At the r2SCAN level, an isolated O impurity in Hf3Al3C5 (No. 194) shows a solution energy of O on the C site of -3.68 eV, a ΔH_sol(O on C site) at saturation of 1.81 eV and a relaxation volume of O on the C site of -0.8 Å3. At the r2SCAN level, an isolated O impurity in Sc4Ta3C7 (No. 166) shows a solution energy of O on the C site of -7.88 eV, a ΔH_sol(O on C site) at saturation of -1.38 eV and a relaxation volume of O on the C site of -3.4 Å3.